## C₁₆H₁₂Ca₃N₂O₁₆ (P1̄, #2)
r2SCAN+rVV10 results
average volume of calcium atoms by Bader partitioning: 11.9 Å³
average volume of carbon atoms by Bader partitioning: 7.4 Å³
average volume of oxygen atoms by Bader partitioning: 17.8 Å³
average volume of nitrogen atoms by Bader partitioning: 12.5 Å³
average volume of hydrogen atoms by Bader partitioning: 3.3 Å³

## In3Sn2Bi (P21/m)
r2SCAN results
average volume of indium atoms by Bader partitioning: 26.0 Å³
average volume of tin atoms by Bader partitioning: 29.0 Å³
average volume of bismuth atoms by Bader partitioning: 32.8 Å³